First-principles data

We ran GGA-PBEsol on MgCd₂Hg₂Se₅ (#44) (remark: doubtful: it relaxed to a cell whose proportions differ from the given one's by over 8%) and found that its unit-cell volume is 562.1 Å³ and its number of formula units Z is 2.
We ran r²SCAN on Nb3AsTe3 (P63/m) and found that its unit-cell volume (14 atoms) is 341.6 Å³.
We ran revPBE+D3(BJ) on zinc-blende cadmium sulphide (#216) and found that its unit-cell volume (8 atoms) is 197.5 Å³ and its volume per atom is 24.69 Å³.
We ran GGA-PBEsol on Cd₃Mg₅Se₄Te₄ (#160) and found that its unit-cell volume (hexagonal axes) is 1448 Å³ and its number of formula units Z is 3.
When Pb₃SnS₄ (#12) is calculated with LAK, the unit-cell volume is 442.4 Å³ and the number of atoms in the cell is 16.
We ran MACE-MPA-0 (machine-learned potential) on BaZrPd₂Sb₂ (#164) and found that its unit-cell volume (Z = 1) is 150.9 Å³.
When CaCdC₂O₆ (#148) is calculated with PBE+D3, the unit-cell volume (hexagonal axes) is 362.8 Å³ and the number of formula units Z is 3.
We ran r2SCAN+rVV10 on D019 MoCo₃ and found that its unit-cell volume is 89.88 Å³ and its number of atoms in the cell is 8.
We ran SCAN+rVV10 on NaLiSe (P42/mmc) and found that its unit-cell volume (6 atoms) is 132.3 Å³ and its volume per atom is 22.05 Å³.
We ran GGA-PBEsol on ScTaRu₂ (#225) and found that its unit-cell volume is 248.5 Å³ and its number of formula units Z is 4.
We ran GGA-PBEsol on VSn₂ (#180) and found that its unit-cell volume is 171.5 Å³, its number of atoms in the cell is 9 and its volume per atom is 19.06 Å³.
We ran optB88-vdW on Zn₃HgSn₈ (#221) and found that its unit-cell volume (12 atoms) is 322.8 Å³.
We ran SevenNet-l3i5 (machine-learned potential) on cubic magnesium silicide and found that its unit-cell volume (Z = 4) is 257.3 Å³.
We ran r²SCAN on Co₃ZnGe₄ (#166) and found that its unit-cell volume (hexagonal axes, 24 atoms) is 330.5 Å³.
When HfZr₃C₂ (#187) is calculated with r²SCAN, the unit-cell volume (6 atoms) is 100.9 Å³.
We ran r²SCAN on TiTaFeCoAs2 (Pmn21) and found that its unit-cell volume is 177.1 Å³ and its number of atoms in the cell is 12.